Calculations on ZrMoC2 in R-3m with PET-OMAD-S (machine-learned potential) yield a unit-cell volume (hexagonal axes) of 135.1 Å³ and a number of formula units Z of 3.

With PBEsol, we obtain for KNb2O5 in I41/amd a unit-cell volume (Z = 4) of 394.9 Å³ and a volume per atom of 12.34 Å³.

With r2SCAN+rVV10, we obtain for C28H24N2O4S2 in P-1 a unit-cell volume (60 atoms) of 592.2 Å³.

Calculations on CaAg6Cl8 in P-3 with r2SCAN+rVV10 yield a unit-cell volume (Z = 1) of 337.5 Å³.

Calculations on ScSbS in P4/nmm with PBEsol yield a unit-cell volume of 126.5 Å³, a number of formula units Z of 2 and a volume per atom of 21.08 Å³.

Calculations on GeSn4C5 in R3m with LDA yield a unit-cell volume (hexagonal axes) of 441.5 Å³, a number of formula units Z of 3 and a volume per atom of 14.72 Å³.

With r2SCAN, we obtain for antifluorite Rb2S a unit-cell volume (Z = 4) of 466.6 Å³ and a volume per atom of 38.89 Å³.

Calculations on Sb4S3Te3 in Immm with LDA yield a unit-cell volume of 512.2 Å³ and a number of formula units Z of 2.

With r2SCAN+SOC, we obtain for In5AlN4Sb2 in P3m1 a unit-cell volume of 230.7 Å³ and a number of formula units Z of 1.

With r2SCAN+rVV10, we obtain for CuGeSbTe in P-421m a unit-cell volume of 430.2 Å³ and a number of formula units Z of 4.

Calculations on GaYBN3 in P3m1 with PET-OMAD-S (machine-learned potential) yield a unit-cell volume (12 atoms) of 138.5 Å³.

With PBEsol, we obtain for Ga4S4TeSe in Imm2 a unit-cell volume of 495.0 Å³ and a number of formula units Z of 2.

Calculations on C9H10N4O2S in P-1 with r2SCAN+rVV10 yield a unit-cell volume of 493.5 Å³ and a number of formula units Z of 2.

With r2SCAN, we obtain for Hf2Zr2C3O in R-3m a unit-cell volume (hexagonal axes) of 302.2 Å³ and a number of formula units Z of 3.

With SevenNet-l3i5 (machine-learned potential), we obtain for Y3SnN in Pm-3m a unit-cell volume (5 atoms) of 110.0 Å³ and a volume per atom of 22.00 Å³.

Calculations on CsFe2As2 in I4/mmm with LDA yield a unit-cell volume (10 atoms) of 201.1 Å³.